Task: estimate the DFT (r2SCAN) result for Ba2TmReO6 [Fm-3m, No. 225].
Answer: D(EF) 0.40 per eV per atom